Calculated properties

* YGdAl4 [#216]: WC density of states N(E) averaged over approximately EF ± 0.2 eV 0.579 states/eV per atom, spin polarisation of the electronic states near the Fermi level -21.66 %, highest spin moment of any atom 7.121 μB
* CoNi5 [P-62m], +1% biaxial strain in the (0001) plane: DFT (r2SCAN) density of states N(E) averaged over approximately EF ± 0.2 eV 1.380 states/eV per atom, spin polarisation of the electronic states near the Fermi level -79.01 %, highest spin moment of any atom 2.044 μB, total energy per atom referenced to zero strain 2.548 meV atom⁻¹, avg. in-plane stress (+ = tension) 3.935 GPa
* TaCo2 [#227], +0.75% biaxial strain in the (001) plane: DFT (r2SCAN) density of states N(E) averaged over approximately EF ± 0.2 eV 0.788 states/eV per atom, spin polarisation of the electronic states near the Fermi level 23.42 %, highest spin moment of any atom 1.514 μB
* SrPtCuZn [#160], +1.6% uniaxial strain along [1-100]: DFT (r2SCAN) density of states N(E) averaged over approximately EF ± 0.2 eV 0.359 states/eV per atom, Fermi velocity averaged over the Fermi surface 6.588 10⁵ m/s, total energy per atom referenced to zero strain 1.763 meV atom⁻¹, uniaxial tensile stress (negative in compression) 1.592 GPa
* Pt5Ag [P4/mmm], +1.6% biaxial strain in the (100) plane: DFT (r2SCAN) density of states N(E) averaged over approximately EF ± 0.2 eV 1.340 states/eV per atom, total energy per atom referenced to zero strain 8.054 meV atom⁻¹, avg. in-plane stress (+ = tension) 5.154 GPa
* InB4N3P2 [#160]: TM density of states N(E) averaged over approximately EF ± 0.2 eV 0.083 states/eV per atom
* Co7Ni2Cu [#156], at 12 GPa: mBEEF density of states N(E) averaged over approximately EF ± 0.2 eV 0.627 states/eV per atom, spin polarisation of the electronic states near the Fermi level -59.07 %, highest spin moment of any atom 1.798 μB
* Tl2CuCl2Br2 [#139], +1% biaxial strain in the (110) plane: vdW-DF-cx density of states N(E) averaged over approximately EF ± 0.2 eV 0.503 states/eV per atom
* Pd5In [#123]: DFT (PBEsol) density of states N(E) averaged over approximately EF ± 0.2 eV 0.933 states/eV per atom, Drude ħω_p (rms average over x, y and z) 5.174 eV, unscreened plasma energy in the basal plane 5.073 eV, Drude plasma energy ħω_p along the c axis 5.370 eV, product of resistivity and electron mean free path, averaged over directions 8.791 10⁻¹⁶ Ω m², in-plane ρλ product 8.345 10⁻¹⁶ Ω m²
* Y5Bi4Se (100) [#87], 19.4 Å film: DFT (r2SCAN) (remark: doubtful) density of states N(E) averaged over approximately EF ± 0.2 eV 0.304 states/eV per atom
* HfTaW2Ge2 [P4mm]: MS-B86bl density of states N(E) averaged over approximately EF ± 0.2 eV 0.674 states/eV per atom
* D03 Cu3Al: AM05 density of states N(E) averaged over approximately EF ± 0.2 eV 0.265 states/eV per atom, Fermi velocity averaged over the Fermi surface 11.81 10⁵ m/s
* L12-ordered Au3Cu, -1% biaxial strain in the (111) plane: optB88-vdW (remark: doubtful) density of states N(E) averaged over approximately EF ± 0.2 eV 0.310 states/eV per atom, Fermi velocity averaged over the Fermi surface 8.755 10⁵ m/s
* NiGaSn [#216]: DFT-LDA density of states N(E) averaged over approximately EF ± 0.2 eV 0.326 states/eV per atom, Fermi velocity averaged over the Fermi surface 9.927 10⁵ m/s, G_Hill 46.67 GPa, VRH Young's modulus 123.5 GPa, C11 178.9 GPa, C12 85.73 GPa
* Ni8Sb (101) [#139], 12.9 Å film: DFT (PBEsol) density of states N(E) averaged over approximately EF ± 0.2 eV 1.513 states/eV per atom, spin polarisation of the electronic states near the Fermi level -50.12 %, highest spin moment of any atom 0.434 μB
* CoSn2 [#140]: vdW-DF3-opt1 density of states N(E) averaged over approximately EF ± 0.2 eV 0.512 states/eV per atom
* PbZn2SnTe4 [#47]: DFT (r2SCAN) (remark: doubtful: the average over energy may be far from the value at the Fermi level itself, and can even change the other way) density of states N(E) averaged over approximately EF ± 0.2 eV 0.231 states/eV per atom
* Cu4Zn5 [#139], +2% biaxial strain in the (001) plane, other dimensions held: DFT (PBEsol) density of states N(E) averaged over approximately EF ± 0.2 eV 0.219 states/eV per atom, avg. in-plane stress (+ = tension) 4.659 GPa
* YLuBi2 [#123], on the lattice of YUBi2: DFT-LDA density of states N(E) averaged over approximately EF ± 0.2 eV 0.141 states/eV per atom
* Mg2Nb2Zr [I4/mmm]: hybrid DFT (HSE06) density of states N(E) averaged over approximately EF ± 0.2 eV 0.725 states/eV per atom
* ZrNbAl4 [#216], -0.5% biaxial strain in the (001) plane: hybrid DFT (HSE06) density of states N(E) averaged over approximately EF ± 0.2 eV 0.346 states/eV per atom, total energy per atom referenced to zero strain 0.802 meV atom⁻¹, avg. in-plane stress (+ = tension) -1.581 GPa
* TiAuZnSi [#47]: r2SCAN+SOC density of states N(E) averaged over approximately EF ± 0.2 eV 0.382 states/eV per atom, Fermi velocity averaged over the Fermi surface 5.193 10⁵ m/s
* Hf4PtAg [#123]: HISS density of states N(E) averaged over approximately EF ± 0.2 eV 0.421 states/eV per atom, G_Hill 66.10 GPa, VRH Young's modulus 170.8 GPa, C11 238.6 GPa, C12 80.53 GPa, C13 108.8 GPa
* Ti3Au2Ga [P4/mmm], on the lattice of Ti3Pt2Ga: DFT (PBEsol) density of states N(E) averaged over approximately EF ± 0.2 eV 0.985 states/eV per atom, Drude ħω_p (rms average over x, y and z) 5.291 eV, unscreened plasma energy in the basal plane 6.065 eV, product of resistivity and electron mean free path, averaged over directions 7.727 10⁻¹⁶ Ω m², in-plane ρλ product 5.813 10⁻¹⁶ Ω m², out-of-plane (c-axis) ρλ product 22.64 10⁻¹⁶ Ω m²
* Mg2La3Pt2AuIn (010) [#38], 6.6 Å film: DFT (PBEsol) density of states N(E) averaged over approximately EF ± 0.2 eV 0.773 states/eV per atom
* IrAl2 [#225]: r2SCAN-L density of states N(E) averaged over approximately EF ± 0.2 eV 0.423 states/eV per atom, Fermi velocity averaged over the Fermi surface 8.431 10⁵ m/s
* Mo3S4Se2 [#156]: DFT-LDA density of states N(E) averaged over approximately EF ± 0.2 eV 0.448 states/eV per atom
* Fe2Pd3Au (110) [#123], 3.9 Å film: hybrid DFT (HSE06) density of states N(E) averaged over approximately EF ± 0.2 eV 0.295 states/eV per atom, spin polarisation of the electronic states near the Fermi level -10.98 %, highest spin moment of any atom 3.577 μB
* Ti2CuAl [#47], at 8 GPa: DFT-LDA density of states N(E) averaged over approximately EF ± 0.2 eV 0.838 states/eV per atom
* SrRh3Ga2 [#191]: AM05 (remark: doubtful) density of states N(E) averaged over approximately EF ± 0.2 eV 0.545 states/eV per atom
* MoCo4Pt [#216], +3% biaxial strain in the (001) plane: DFT-LDA density of states N(E) averaged over approximately EF ± 0.2 eV 1.571 states/eV per atom, spin polarisation of the electronic states near the Fermi level -56.20 %, highest spin moment of any atom 0.699 μB
* Ti2TaNb8 (001) [#12], 12.3 Å film: BEEF-vdW density of states N(E) averaged over approximately EF ± 0.2 eV 1.504 states/eV per atom